GGA-PBEsol predicts that Na7O2(PO4) (Pna21) has a unit-cell volume of 763.3 Å³, a number of atoms in the cell of 56 and a volume per atom of 13.63 Å³.
r²SCAN gives O1-LiTiS2 a volume of the conventional unit cell (4 atoms) of 63.49 Å³.
GGA-PBE predicts that LiCu3O2 (Ibam) has a unit cell volume of 273.4 Å³, a number of atoms in the cell of 24 and a volume per atom of 11.39 Å³.
r²SCAN gives CaLa2HfO6 (R3) a cell volume V (hexagonal axes, Z = 3) of 445.1 Å³ and a volume per atom of 14.84 Å³.
LDA gives HfSn3O8 (C2/m) a unit cell volume (Z = 2) of 286.3 Å³.
r2SCAN+D3(BJ) predicts that Zr4Ag (I4/mmm) has a unit cell volume of 215.2 Å³ and a number of formula units Z of 2.
GGA-PBEsol gives In2NAs (R3m) a conventional cell volume (hexagonal axes) of 509.6 Å³ and a number of atoms in the cell of 24.
r2SCAN+rVV10 predicts that BaSr3O4 (Pm-3m) has a conventional cell volume of 145.0 Å³ and a number of formula units Z of 1.
r²SCAN gives Mg3N2 (R-3) a unit cell volume (hexagonal axes) of 1222 Å³ and a number of formula units Z of 18.
HSE gives RhAl3 (C2/c) a unit cell volume of 233.8 Å³, a number of atoms in the cell of 16 and a volume per atom of 14.61 Å³.
r²SCAN gives Ag7NbS6 (P1) a unit-cell volume (Z = 1) of 299.2 Å³ and a volume per atom of 21.37 Å³.
PBE0 predicts that CeNiC2 (Amm2) has a unit cell volume (Z = 2) of 107.4 Å³.